Simulation summary

## FeLaGe₃ (No. 107)
r²SCAN results
site-averaged Fe spin moment (incl. induced contributions): 1.19 μB

## AuCm₃O₆ (No. 2)
r²SCAN results
net magnetic moment: 0.00 μB per formula unit